First-principles data

AgInTeS4 (Imma) / r²SCAN / mean energy of the filled tellurium 5s states measured from the valence band edge: -11.07 eV / number of 5p electrons per tellurium atom in filled states: 3.0 / number of 3p electrons per sulfur atom in filled states: 4.7 / mean energy of the filled sulfur 3p states measured from the valence band edge: -2.70 eV
monoclinic Cl4LiPbRb (P21/m, No. 11) / r2SCAN+rVV10 / mean energy of the filled chlorine 3p states measured from the valence band edge: -1.45 eV
Na2HgGeS4 (I-4) / r2SCAN+rVV10 / mean energy of the filled sulfur 3p states measured from the valence band edge: -1.77 eV
tetragonal ITe2Tl5 (I4/mcm, No. 140) / r2SCAN+rVV10 / mean energy of the filled tellurium 5p states measured from the valence band edge: -2.06 eV / number of 5p electrons per iodine atom in filled states: 5.2 / mean energy of the filled iodine 5p states measured from the valence band edge: -2.86 eV
monoclinic AgCl7Sn3 (P21, No. 4) / r2SCAN+rVV10 / mean energy of the filled chlorine 3p states measured from the valence band edge: -2.91 eV
monoclinic K2PaSe4Sr (P2/m, No. 10) / r2SCAN+rVV10 / mean energy of the filled selenium 4p states measured from the valence band edge: -2.69 eV
triclinic AgAsFr2S4 (P-1, No. 2) / r2SCAN+rVV10 / mean energy of the filled sulfur 3p states measured from the valence band edge: -2.00 eV
orthorhombic S2Se2Tl3V (Fmm2, No. 42) / r2SCAN+rVV10 / mean energy of the filled selenium 4p states measured from the valence band edge: -1.77 eV / number of 3p electrons per sulfur atom in filled states: 4.5 / mean energy of the filled sulfur 3p states measured from the valence band edge: -2.13 eV